Computed values

compound; space group; theory; result
BaAlGeH; P3m1; DFT-r2SCAN; cell volume V (4 atoms) 86.08 Å³
Zr3Ti6CN2; C2/m; DFT-r2SCAN; "conventional cell volume 369.2 Å³; number of formula units Z 2"